- PdFe₄ (C2/m): EAM (force field) unit-cell volume (10 atoms) 121.2 Å³
- Zr₂Ta₂CN₃ (Imm2): SevenNet-l3i5 (machine-learned potential) cell volume 195.0 Å³, number of formula units Z 2, volume per atom 12.19 Å³
- La3Y2LuSe3S3 (Cm): HSE12s unit cell volume 579.9 Å³, number of formula units Z 2
- BaSrCaFeO5 (Imm2): HSE06 conventional cell volume (18 atoms) 254.0 Å³
- TaMo2N3 (P-62m): PBEsol volume of the conventional unit cell 60.91 Å³, number of atoms in the cell 6
- NiSi₂ (Fm3̄m): r2SCAN volume of the conventional unit cell 156.0 Å³, number of atoms in the cell 12
- InAl3N2P2 (P3m1): r2SCAN unit cell volume 129.0 Å³, number of formula units Z 1
- Ti₂CoCu (P4mm): PBE unit cell volume 55.74 Å³, number of atoms in the cell 4
- TaVRh₂ (P4/mmm): HSE06 unit cell volume (Z = 1) 57.69 Å³
- TiNH (F4̄3m): PBEsol cell volume V (12 atoms) 99.45 Å³, volume per atom 8.288 Å³
- Sc4Ni3 (I4/mmm): r2SCAN unit cell volume 239.3 Å³, number of atoms in the cell 14
- Li₅Mn₆N₆ (I4/mmm): r2SCAN volume of the unit cell (34 atoms) 389.6 Å³
- MnCo₄ (I4/m): r2SCAN volume of the unit cell 114.5 Å³, number of formula units Z 2
- MgZn2In2Se6 (P1): r2SCAN unit-cell volume (Z = 1) 291.7 Å³
- Nb₃Mo₃Ge₂Si (P6̄2m): r2SCAN volume of the conventional unit cell 141.7 Å³, number of atoms in the cell 9, volume per atom 15.75 Å³
- SbI₂Cl (P1̄): r2SCANh conventional cell volume (8 atoms) 349.3 Å³
- Ti2WHf3 (P4/mmm): MACE-MPA-0 (machine-learned potential) cell volume 118.2 Å³, number of atoms in the cell 6, volume per atom 19.69 Å³
- Ti₃Nb₂BSb₃ (P6₃/mcm): r2SCAN unit cell volume (18 atoms) 311.6 Å³, volume per atom 17.31 Å³
- NaInS₂ (I4̄2d): r2SCAN unit cell volume 422.5 Å³, number of atoms in the cell 16, volume per atom 26.40 Å³
- Cu2CdSiTe4 (Pc): r2SCAN volume of the unit cell (Z = 2) 448.8 Å³, volume per atom 28.05 Å³
- InGaAsP (Pmm2): r2SCAN volume of the unit cell 96.68 Å³, number of formula units Z 1, volume per atom 24.17 Å³
- zeta-phase Ta₄C₃: PBEsol unit cell volume (hexagonal axes) 254.0 Å³, number of atoms in the cell 21
- CdCu₃O₄ (R3m): PET-OMat-S (machine-learned potential) conventional cell volume (hexagonal axes) 306.2 Å³, number of formula units Z 3
- HfSn₃O₈ (Pmmm): r2SCAN unit cell volume (12 atoms) 146.7 Å³
- B₄As₃P (Cm): PET-OMAD-S (machine-learned potential) cell volume 209.7 Å³, number of formula units Z 2, volume per atom 13.11 Å³
- VMo₂S₅Se (P3m1): rVV10 unit cell volume (9 atoms) 167.8 Å³
- Ga₄SiGeTe₂ (I4̄): LDA cell volume 404.6 Å³, number of atoms in the cell 16
- Al₂AsSb (R3m): optB88-vdW volume of the conventional unit cell (hexagonal axes, 12 atoms) 322.4 Å³
- YAlF6 (Fm-3m): revTPSS volume of the conventional unit cell (32 atoms) 510.3 Å³, volume per atom 15.95 Å³
- TiOF2 (P4/mmm): PBE volume of the conventional unit cell 57.66 Å³, number of formula units Z 1
- Rb3SnBr6 (R-3): r2SCAN+rVV10 conventional cell volume (hexagonal axes, 60 atoms) 2298 Å³
- NaLiZr₂S₅ (C2/m): r2SCAN+rVV10 unit cell volume (36 atoms) 766.8 Å³